ZrFeCo4 in F-43m by DFT-LDA -> cell volume V (Z = 4) 283.0 Å³
Li2MoO3 in P-1 by r²SCAN+U+rVV10 -> volume of the conventional unit cell 110.9 Å³, number of atoms in the cell 12
Al$_{2}$AsSb in No. 156 by DFT (r2SCAN) -> unit cell volume 104.4 Å³, number of formula units Z 1
Co$_{4}$Ga$_{3}$Ge in No. 123 by r²SCAN+rVV10 -> volume of the conventional unit cell (Z = 1) 92.76 Å³